First-principles data

When MnCO3 (manganese carbonate) (P2/c) is calculated with r2SCAN+U, the heat capacity Cv at 50 K is 13.5 J/(mol K), the heat capacity Cv at 100 K is 38.5 J/(mol K), the heat capacity Cv at 200 K is 64.5 J/(mol K), the heat capacity Cv at 298 K is 79.0 J/(mol K), the heat capacity Cv at 600 K is 103.5 J/(mol K) and the heat capacity Cv at 1000 K is 115.0 J/(mol K). As measured, MnCO3 (rhodochrosite, R-3c) has a heat capacity of 80.3 J/(mol K) (298.15 K, corrected for impurities).

We ran r2SCAN on YPt2B2C (yttrium platinum borocarbide) (I4/mmm) and found that its vibrational entropy S_vib at T = 50 K is 17.4 J/(mol K), its vibrational entropy S_vib at T = 100 K is 51.6 J/(mol K), its vibrational entropy S_vib at T = 200 K is 110.4 J/(mol K), its vibrational entropy S_vib at T = 298 K is 154.8 J/(mol K), its vibrational entropy S_vib at T = 600 K is 245.4 J/(mol K) and its vibrational entropy S_vib at T = 1000 K is 318.0 J/(mol K).